With PBEsol, we obtain for Sc8As3PSb4 (I4/mmm) a unit cell volume of 703.8 Å³, a number of atoms in the cell of 32 and a volume per atom of 22.00 Å³. Calculations on Hf$_{3}$TiS$_{8}$ (P-3m1, No. 164) with PBE+D3(BJ) yield a unit cell volume of 247.9 Å³ and a number of formula units Z of 1. Calculations on TaRh$_{3}$ (P6$_{3}$/mmc, No. 194) with MACE-MPA-0 (machine-learned potential) yield a unit cell volume (Z = 2) of 118.1 Å³. With PBEsol, we obtain for Cs2SnCl2I2 (I4/mmm) a unit cell volume of 576.3 Å³, a number of formula units Z of 2 and a volume per atom of 41.17 Å³. With rVV10, we obtain for cubic disilver oxide a unit cell volume (Z = 2) of 112.2 Å³ and a volume per atom of 18.69 Å³. With PET-OMat-S (machine-learned potential), we obtain for Hf2VC3 (P2/m) a unit cell volume of 136.8 Å³ and a number of formula units Z of 2. With PET-OMAD-S (machine-learned potential), we obtain for La$_{2}$Pd$_{3}$CuSi$_{4}$ (P-4m2, No. 115) a unit cell volume (10 atoms) of 176.1 Å³. Calculations on Ba$_{2}$SrTaO$_{6}$ (C2/m, No. 12) with r2SCAN yield a unit cell volume (20 atoms) of 327.6 Å³. Calculations on double perovskite Ba2YSbO6 (Fm-3m) with r2SCAN yield a unit cell volume (40 atoms) of 600.0 Å³. With HSE06, we obtain for Ir3RuO8 (Immm) a unit cell volume (24 atoms) of 249.2 Å³. With vdW-DF-cx, we obtain for MgPbO$_{2}$ (P4/nmm, No. 129) a unit cell volume (Z = 2) of 144.5 Å³ and a volume per atom of 18.06 Å³. With PBEsol, we obtain for Pt$_{2}$PbGa$_{2}$ (P6$_{3}$/mmc, No. 194) a unit cell volume (10 atoms) of 191.4 Å³. With PET-MAD-S 1.6 (machine-learned potential), we obtain for Mg$_{4}$LaZn$_{3}$ (P4/mmm, No. 123) a unit cell volume of 177.0 Å³ and a number of formula units Z of 1. With r²SCAN+U, we obtain for KHf$_{2}$V$_{3}$O$_{12}$ (R-3c, No. 167) a unit cell volume (hexagonal axes, Z = 6) of 1809 Å³ and a volume per atom of 16.75 Å³. With SevenNet-0 (machine-learned potential), we obtain for WC-type molybdenum monophosphide a unit cell volume of 29.20 Å³ and a number of atoms in the cell of 2. With PET-MAD-S 1.6 (machine-learned potential), we obtain for Cs$_{3}$In$_{2}$I$_{5}$ (C2/m, No. 12) a unit cell volume (Z = 2) of 1018 Å³. With r²SCAN+U+rVV10, we obtain for TlSrTiBr$_{6}$ (Cc, No. 9) a unit cell volume of 1097 Å³ and a number of formula units Z of 4. Calculations on Be$_{2}$Cd$_{3}$S$_{4}$Te (R3m, No. 160) with PET-OMat-S (machine-learned potential) yield a unit cell volume (hexagonal axes, Z = 3) of 692.4 Å³ and a volume per atom of 23.08 Å³. With r2SCAN, we obtain for Ba$_{4}$Ir$_{9}$O$_{27}$ (P-3m1, No. 164) a unit cell volume (Z = 2) of 1224 Å³. With r2SCAN, we obtain for Th$_{3}$HgC (Pm-3m, No. 221) a unit cell volume of 130.4 Å³ and a number of atoms in the cell of 5. With r²SCAN+U+rVV10, we obtain for CaPbBi$_{2}$Mn$_{4}$Al$_{2}$O$_{16}$ (P1, No. 1) a unit cell volume of 314.3 Å³, a number of formula units Z of 1 and a volume per atom of 12.09 Å³. With r2SCAN, we obtain for Lu$_{2}$RuS (R-3m, No. 166) a unit cell volume (hexagonal axes, 12 atoms) of 240.7 Å³. Calculations on cubic CsPbBr3 (Pm-3m) with PET-OMAD-S (machine-learned potential) yield a unit cell volume (Z = 1) of 202.6 Å³ and a volume per atom of 40.51 Å³. With r2SCAN, we obtain for ScNbV$_{4}$ (F-43m, No. 216) a unit cell volume (24 atoms) of 376.9 Å³ and a volume per atom of 15.70 Å³.